We ran PBEsol+DMFT on the tetragonal HfTi2Si2 (100) surface (space group P4/mbm) (film thickness 3.4 Å) and found that its electronic specific heat coefficient C_el/T is 23.725 mJ/(mol K²). We ran PBEsol+DMFT on tetragonal PtNi5 (space group P4/mmm) (lattice fixed to that of CoNi5) and found that its electronic specific heat coefficient C_el/T is 82.44 mJ/(mol K²). We ran r2SCAN on tetragonal TiVN2 (space group P4/mmm) and found that its E_hull is 25 meV per atom, its crystal binding energy relative to isolated atoms is 6.36 eV/atom, its N(E_F) is 0.34 per eV per atom, its bare Sommerfeld coefficient is 3.16 mJ/(mol K²) and its crystal density is 5.67 g/cm^3. We ran PBEsol on silicon-III (Si) and found that its lowest zone-center optical phonon frequency (negative if imaginary) is 148.6 cm^-1, its constant-pressure heat capacity (Cp) at 300 K is 20.52 J/(mol K) and its 298.15 K entropy is 21.88 J/(mol K). As measured, Si (cubic, Fd-3m) has a standard entropy of 4.5 cal/(mol K). As measured, Si (diamond, Fd-3m) has a heat capacity of 20 J/(mol K) (300 K). We ran PBEsol+DMFT on trigonal HfNbCGe (space group P-3m1) ((11-20) in-plane biaxial strain of +1.2%) and found that its electronic specific heat coefficient C_el/T is 3.452 mJ/(mol K²). We ran r2SCAN on monoclinic Ba3Ga4Si2 (space group C2/m) and found that its E_hull is 1 meV per atom, its crystal binding energy relative to isolated atoms is 3.55 eV/atom, its N(E_F) is 0.43 per eV per atom, its bare Sommerfeld coefficient is 9.27 mJ/(mol K²) and its crystal density is 5.02 g/cm^3. We ran r2SCAN on Sr2Rh2Cu15 (space group R-3m) and found that its E_hull is 54 meV per atom, its crystal binding energy relative to isolated atoms is 3.87 eV/atom, its N(E_F) is 0.48 per eV per atom, its bare Sommerfeld coefficient is 21.3 mJ/(mol K²) and its crystal density is 8.21 g/cm^3. When cubic Th3Sb4 (space group I-43d) is calculated with r2SCAN+rVV10, the vibrational contribution to the entropy at 50 K is 47.6 J/(mol K), the vibrational contribution to the entropy at 100 K is 129.5 J/(mol K), the vibrational contribution to the entropy at 200 K is 238.0 J/(mol K), the vibrational contribution to the entropy at 298 K is 305.2 J/(mol K), the vibrational contribution to the entropy at 600 K is 426.3 J/(mol K) and the vibrational contribution to the entropy at 1000 K is 514.5 J/(mol K). When Sr3Rh2Ga (space group Pnma) is calculated with r2SCAN, the E_hull is 63 meV per atom, the crystal binding energy relative to isolated atoms is 3.58 eV/atom, the N(E_F) is 0.54 per eV per atom, the bare Sommerfeld coefficient is 7.68 mJ/(mol K²) and the crystal density is 5.38 g/cm^3. We ran r2SCAN+rVV10 on amorphous SiLaZrPOx (Si:La:Zr:P = 70:13:10:7) (remark: a learned potential made the glass) and found that its vibrational entropy at 300 K is 1.95 k_B per atom and its vibrational zero-point energy is 95.2 meV per atom. We ran r2SCAN+U on orthorhombic BaMnO2Br (space group Cmcm) and found that its vibrational contribution to the entropy at 50 K is 22.0 J/(mol K), its vibrational contribution to the entropy at 100 K is 58.0 J/(mol K), its vibrational contribution to the entropy at 200 K is 112.5 J/(mol K), its vibrational contribution to the entropy at 298 K is 152.0 J/(mol K), its vibrational contribution to the entropy at 600 K is 231.0 J/(mol K) and its vibrational contribution to the entropy at 1000 K is 292.5 J/(mol K). When tetragonal CaLa2Pt4Ga3 (space group P-4m2) is calculated with r2SCAN, the E_hull is 91 meV per atom, the crystal binding energy relative to isolated atoms is 5.13 eV/atom, the N(E_F) is 0.66 per eV per atom, the bare Sommerfeld coefficient is 15.5 mJ/(mol K²), the crystal density is 10.41 g/cm^3 and the formation enthalpy with spin-orbit coupling is -0.989 eV/atom. We ran r2SCAN on tetragonal Au2MnSn (space group P4/mmm) and found that its E_hull is 98 meV per atom, its crystal binding energy relative to isolated atoms is 3.48 eV/atom, its N(E_F) is 0.29 per eV per atom, its bare Sommerfeld coefficient is 2.76 mJ/(mol K²), its crystal density is 12.48 g/cm^3 and its formation enthalpy with spin-orbit coupling is -0.147 eV/atom. We ran r2SCAN on triclinic MgAu3Ge (space group P-1) and found that its E_hull is 130 meV per atom, its crystal binding energy relative to isolated atoms is 3.37 eV/atom, its N(E_F) is 0.23 per eV per atom, its bare Sommerfeld coefficient is 2.70 mJ/(mol K²), its crystal density is 12.83 g/cm^3 and its formation enthalpy with spin-orbit coupling is -0.199 eV/atom. When Ti2PtCu (space group I4/mmm) is calculated with r2SCAN, the E_hull is 74 meV per atom, the crystal binding energy relative to isolated atoms is 5.27 eV/atom, the N(E_F) is 0.88 per eV per atom, the bare Sommerfeld coefficient is 8.32 mJ/(mol K²), the crystal density is 9.94 g/cm^3 and the formation enthalpy with spin-orbit coupling is -0.538 eV/atom. When LiAl4O5(OH)3 (space group R3m) is calculated with r2SCAN, harmonic, the upper-to-lower edge frequency ratio of the lowest phonon band gap (r2SCAN, 1 if no gap) is 1.41, the r2SCAN ZPE is 120.0 meV per atom and the r2SCAN vibrational entropy at 298 K is 152 J/(mol K).